Computed values

1. UPO4Cl (space group Cmcm): PBEsol+U total spin moment 2.00 μB/formula unit
2. Ta2NbCo9 (space group R-3m): r²SCAN total spin moment 5.62 μB/formula unit
3. Pd3Au2Hg2Cd4 (space group Cmmm): PBEsol net magnetic moment 0.00 μB per formula unit
4. MgOHF (space group Pnma): r²SCAN magnetic moment 0.00 μB/formula unit